Calculated properties

Within HSE06 hybrid DFT, the Sr<sub>Hf</sub>–Zr<sub>Hf</sub> center in polar orthorhombic hafnia (Pca2<sub>1</sub>, #29) (remark: the host may rearrange around Sr_Hf–Zr_Hf(+1)) is found to have a total magnetization for charge state q = +1 of 1 μ_B.
Within HSE06 hybrid DFT, a Nb<sub>Ti</sub> center in rutile titania (remark: sensitive to the host's soft mode) is found to have a total magnetization for charge state q = +1 of 0 μ_B and a total magnetization for charge state q = 0 of 1 μ_B.
The Vac<sub>Al</sub>–H<sub>i</sub> center in aluminum nitride was studied in HSE06 hybrid DFT, where its total magnetization for charge state q = -1 equals 1 μ_B and its total magnetization for charge state q = -2 equals 0 μ_B.
The Cd<sub>Ga</sub>–F<sub>i</sub> center in gallium(III) nitride was studied in HSE06 hybrid DFT (remark: Cd_Ga–F_i(+1) can rearrange into a lower defect; Cd_Ga–F_i can rearrange into a lower defect; another spin is within 0.1 eV), where its total magnetization for charge state q = +1 equals 1 μ_B.
The As<sub>Si</sub>–Mg<sub>Si</sub> center in quartz (silicon dioxide) (P3<sub>2</sub>21, #154) was studied in HSE06 hybrid DFT (remark: As_Si–Mg_Si(-3) has rearranged away from the named sites; the host may rearrange around As_Si–Mg_Si(-3); As_Si–Mg_Si(-3) may not be converged), where its total magnetization for charge state q = -3 equals 0 μ_B.